r2SCAN+rVV10 run on VRb2Te3 [P-1, no. 2] finished: absolute value of the spin moment μ_S at the V site (SOC included) = 0.90 μB
r2SCAN+rVV10 run on RbK3U2Te6 [C2/m] finished: absolute value of the spin moment μ_S at the U site (SOC included) = 2.09 μB, net μ_spin (SOC) = 3.83 μB per formula unit
r2SCAN+U+rVV10 run on Mn3Li2I8 [R-3m, no. 166] finished: absolute value of the spin moment μ_S at the Mn site (SOC included) = 4.63 μB
r2SCAN run on MgHfFe4 [F-43m] finished: absolute value of the spin moment μ_S at the Mg site (SOC included) = 0.16 μB, absolute value of the spin moment μ_S at the Hf site (SOC included) = 0.62 μB, absolute value of the spin moment μ_S at the Fe site (SOC included) = 2.52 μB, net μ_spin (SOC) = 8.31 μB per formula unit
r2SCAN run on SnAgK2F8 [P-1, no. 2] finished: absolute value of the spin moment μ_S at the Ag site (SOC included) = 0.53 μB
r2SCAN+U run on CoSn2V3(PO4)6 [P1] finished: absolute value of the spin moment μ_S at the Co site (SOC included) = 2.60 μB, absolute value of the spin moment μ_S at the V site (SOC included) = 0.81 μB, net μ_spin (SOC) = 6.00 μB per formula unit
r2SCAN run on BeCo3U2Si4 [P-4m2, no. 115] finished: absolute value of the spin moment μ_S at the U site (SOC included) = 1.46 μB
r2SCAN run on SnFeLa [P4/nmm, no. 129] finished: absolute value of the spin moment μ_S at the Fe site (SOC included) = 2.83 μB
r2SCAN+U+rVV10 run on NpCuCl5 [C2/c, no. 15] finished: absolute value of the spin moment μ_S at the Np site (SOC included) = 2.74 μB, net μ_spin (SOC) = 2.88 μB per formula unit
r2SCAN run on W2VTi [Immm, no. 71] finished: absolute value of the spin moment μ_S at the V site (SOC included) = 0.72 μB
r2SCAN run on Fe2RhPt8 [C2/m] finished: absolute value of the spin moment μ_S at the Fe site (SOC included) = 3.45 μB, absolute value of the spin moment μ_S at the Rh site (SOC included) = 0.68 μB, absolute value of the spin moment μ_S at the Pt site (SOC included) = 0.31 μB, net μ_spin (SOC) = 9.79 μB per formula unit
r2SCAN run on PdPbIO6 [C2, no. 5] finished: absolute value of the spin moment μ_S at the Pd site (SOC included) = 0.54 μB